First-principles data

When a neutral vacancy on the tin sublattice in Pd6Pt3Sn in P2_1/m (Sn-rich) is calculated with DFT (r2SCAN), the formation enthalpy is 2.22 eV. We ran DFT-PBEsol on Ta2Ti2VN5 in P-6m2 (remark: without LO-TO splitting) and found that its highest phonon wavenumber at q = 0 (without LO–TO splitting) is 646 cm⁻¹. When BeZnSe2 in I-42d is calculated with GW (G₀W₀@HSE06), the calculated band gap is 4.18 eV. We ran DFT (r2SCAN) on the (110) surface of WMo in Fd-3m (ending in WMo over WMo) and found that its change in distance of the outermost W atoms from the slab midplane on relaxation is -0.09 angstrom and its change in distance of the outermost Mo atoms from the slab midplane on relaxation is -0.07 angstrom.